DFT results

Rh5In6 (Immm), (001) surface by RPBE => C adsorption energy (RPBE) 3.21 eV, E_ads of CH3 (RPBE) 1.13 eV, RPBE adsorption energy difference ΔE_C − ΔE_CH3 2.08 eV